compound & symmetry & case & method & result & observed \\
\hline
monoclinic europium chloride (EuCl3) & No. 11 & - & r2SCAN+rVV10 & vibrational entropy S_vib at T = 50 K 16.4 J/(mol K); vibrational entropy S_vib at T = 100 K 50.8 J/(mol K); vibrational entropy S_vib at T = 200 K 106.4 J/(mol K); vibrational entropy S_vib at T = 298 K 143.6 J/(mol K); vibrational entropy S_vib at T = 600 K 211.6 J/(mol K); vibrational entropy S_vib at T = 1000 K 262.0 J/(mol K) & EuCl3 (P63/m): standard entropy 34.43 cal/(mol K) (S(298.15 K) - S(0), cryogenic calorimetry) \\
tetragonal vanadium copper arsenide (VCuAs) & No. 129 & - & PBEsol+DMFT & Sommerfeld parameter γ 5.940 mJ/(mol K²) & - \\
monoclinic Sn3P4O14 & No. 14 & - & r2SCAN & heat capacity Cv at 50 K 69 J/(mol K); heat capacity Cv at 100 K 153 J/(mol K); heat capacity Cv at 200 K 269 J/(mol K); heat capacity Cv at 298 K 342 J/(mol K); heat capacity Cv at 600 K 452 J/(mol K); heat capacity Cv at 1000 K 494 J/(mol K) & - \\
orthorhombic lanthanum zinc germanide (La3ZnGe3) & No. 44 & - & r2SCAN & distance to the convex hull 37 meV per atom; crystal binding energy relative to isolated atoms 4.40 eV/atom; Fermi-level density of states 0.44 per eV per atom; Sommerfeld parameter γ from the bare DOS at EF 7.28 mJ/(mol K²); ρ 6.52 g/cm³ & - \\
zinc blende BiGa & - & - & PET-OMAD-S (machine-learned potential) & mean linear expansion coefficient α at 300 K 8.275 ppm/K; macroscopic Grüneisen parameter at 300 K 0.765; Cp(300 K) 48.72 J/(mol K); entropy at 298.15 K 96.86 J/(mol K) & - \\
Sr2NbO4 & I4/mmm & - & PBEsol+DMFT & Sommerfeld parameter γ 13.251 mJ/(mol K²) & - \\
6R-CaSi2 & No. 166 & - & r2SCAN & heat capacity Cv at 50 K 10.5 J/(mol K); heat capacity Cv at 100 K 33.3 J/(mol K); heat capacity Cv at 200 K 57.0 J/(mol K); heat capacity Cv at 298 K 65.7 J/(mol K); heat capacity Cv at 600 K 72.3 J/(mol K); heat capacity Cv at 1000 K 73.8 J/(mol K) & - \\
monoclinic zirconium tungsten zinc carbide (Zr2W4Zn3C3) & No. 15 & - & r2SCAN & distance to the convex hull 74 meV per atom; crystal binding energy relative to isolated atoms 6.17 eV/atom; Fermi-level density of states 0.38 per eV per atom; Sommerfeld parameter γ from the bare DOS at EF 10.7 mJ/(mol K²); ρ 11.44 g/cm³; spin-orbit-corrected formation energy per atom -0.285 eV/atom & - \\
CeCo4B4-type Rh4YB4 & - & - & PBEsol with the coupling to phonons & electronic specific heat coefficient γ 23.13 mJ/(mol K²) & Sommerfeld coefficient 27.99 mJ/(mol K²) (CeCo4B4 type, heat capacity) \\
orthorhombic intermetallic Sc2NiCuGa4 & No. 38 & - & r2SCAN & distance to the convex hull 0.0 meV per atom; crystal binding energy relative to isolated atoms 4.10 eV/atom; Fermi-level density of states 0.25 per eV per atom; Sommerfeld parameter γ from the bare DOS at EF 4.72 mJ/(mol K²); ρ 6.57 g/cm³ & - \\
orthorhombic intermetallic Ni3Co3Ga2 & No. 47 & under biaxial strain of +1.2% in the (001) plane & PBEsol+DMFT & Sommerfeld parameter γ 98.72 mJ/(mol K²) & - \\
orthorhombic intermetallic MgRhPt2 & No. 65 & - & r2SCAN & distance to the convex hull 19 meV per atom; crystal binding energy relative to isolated atoms 5.15 eV/atom; Fermi-level density of states 0.74 per eV per atom; Sommerfeld parameter γ from the bare DOS at EF 7.00 mJ/(mol K²); ρ 14.5 g/cm³; spin-orbit-corrected formation energy per atom -0.504 eV/atom & - \\